formula; space group; method; remark; limiting solar efficiency of a film 500 nm thick [%]; absorption coefficient at 1064 nm [per μm]
sodium niobium telluride (NaNbTe₂); R3m; r2SCAN+rVV10 with independent particles and G0W0's gap; on G0W0's gap; 19.2; 5.52